{"formula": "rhombohedral AlGa4PSb4", "sg": "R3m, #160", "case": "substitutional cadmium on the gallium site (site 3 of 4), 1 in 12", "xc": "DFT-LDA", "density of states N(E) averaged over approximately EF ± 0.4 eV [states/eV per atom]": 0.154}
{"formula": "trigonal CSi3", "sg": "P3m1, #156", "xc": "HSE06 hybrid DFT", "density of states N(E) averaged over approximately EF ± 0.4 eV [states/eV per atom]": 0.111}
{"formula": "orthorhombic Ga3In3S8", "sg": "Imm2, #44", "case": "neutral vacancy on the sulfur sublattice (site 2 of 4), 28-atom cell", "xc": "HSE06 hybrid DFT", "density of states N(E) averaged over approximately EF ± 0.4 eV [states/eV per atom]": 0.162}
{"formula": "trigonal FeZr6As2", "sg": "P31m, #157", "xc": "mBEEF", "density of states N(E) averaged over approximately EF ± 0.4 eV [states/eV per atom]": 0.896}
{"formula": "orthorhombic PbO2", "sg": "Pnma, #62", "case": "substitutional cadmium on the lead site, 25% Cd", "xc": "r2SCAN+rVV10", "density of states N(E) averaged over approximately EF ± 0.4 eV [states/eV per atom]": 0.771}
{"formula": "trigonal AlFe8Ti3", "sg": "P3m1, #156", "xc": "rMS-RPBEl", "remark": "doubtful", "density of states N(E) averaged over approximately EF ± 0.4 eV [states/eV per atom]": 0.733, "spin polarisation of the electronic states near the Fermi level [%]": -6.31, "largest local magnetic moment (spin contribution) [μB]": 2.129}
{"formula": "hexagonal Sc2SeS", "sg": "P6_3/mmc, #194", "xc": "DFT-LDA", "density of states N(E) averaged over approximately EF ± 0.4 eV [states/eV per atom]": 0.419}
{"formula": "tetragonal PdBaGeSi2", "sg": "I4mm, #107", "case": "neutral palladium on the silicon site, 45-atom cell", "xc": "DFT (PBEsol)", "density of states N(E) averaged over approximately EF ± 0.4 eV [states/eV per atom]": 0.351}
{"formula": "tetragonal MoZnF6", "sg": "P4/mmm, #123", "case": "P4/mmm order with 33% unlike pairs", "xc": "DFT-LDA", "density of states N(E) averaged over approximately EF ± 0.4 eV [states/eV per atom]": 0.405, "spin polarisation of the electronic states near the Fermi level [%]": 43.53, "largest local magnetic moment (spin contribution) [μB]": 1.294}
{"formula": "monoclinic C8H4As2", "sg": "P2_1/c, #14", "case": "at 3 GPa", "xc": "DFT-LDA", "remark": "doubtful", "density of states N(E) averaged over approximately EF ± 0.4 eV [states/eV per atom]": 0.044}
{"formula": "trigonal Al3NiY3Ge2", "sg": "P31m, #157", "case": "neutral vacancy on the yttrium sublattice, 27-atom cell", "xc": "AM05", "density of states N(E) averaged over approximately EF ± 0.4 eV [states/eV per atom]": 0.419}
{"formula": "monoclinic SbTe3Se2", "sg": "Pm, #6", "xc": "DFT-LDA", "density of states N(E) averaged over approximately EF ± 0.4 eV [states/eV per atom]": 0.428, "maximum zone-centre vibrational frequency of the computational cell [cm^-1]": 162.6}